[r²SCAN+rVV10] monoclinic C8H3BrS3 (P2_1/c): energy of formation = 0.18 eV/atom
[optPBE-vdW] trigonal Ge2SiC (P3m1): energy of formation = 0.45 eV/atom
[r²SCAN] Ti2ZnN MAX phase: energy of formation = -1.15 eV/atom
[PBEsol] orthorhombic Ru3Co3Ni2 (Immm): energy of formation = 0.14 eV/atom
[PBEsol] orthorhombic Co4VGe (Pmc2_1): energy of formation = -0.22 eV/atom
[r²SCAN] corundum-type Ti2O3 (R-3c): energy of formation = -3.16 eV/atom; vs observed: formation enthalpy -1520.9 kJ/mol (β, 298 K)
[r²SCAN] orthorhombic Sc2Mg3Zr3 (Amm2): energy of formation = 0.07 eV/atom
[r²SCAN+U] cubic Cs2NiF6 (Fm-3m): energy of formation = -2.42 eV/atom
[r²SCAN] orthorhombic Ti2SiN4 (Cmmm): energy of formation = -1.47 eV/atom
[r²SCAN+rVV10] rhombohedral RbBiSeS (R3m): energy of formation = -0.92 eV/atom
[r²SCAN] orthorhombic NiPtSi (Pnma): energy of formation = -0.59 eV/atom
[MACE-MPA-0 (machine-learned potential)] rhombohedral BaZn2Si (R-3m): energy of formation = -0.15 eV/atom
[r²SCAN+rVV10] monoclinic Cu2CdSnTe3Se (Cm): energy of formation = -0.28 eV/atom
[r²SCAN+SOC] orthorhombic BaAgGa2 (Cmcm): energy of formation = -0.37 eV/atom
[r²SCAN+rVV10] KTh2O2 (I4/mmm): energy of formation = -2.00 eV/atom
[r²SCAN+rVV10] tetragonal Rb5O2Cl (I4/mcm): energy of formation = -1.41 eV/atom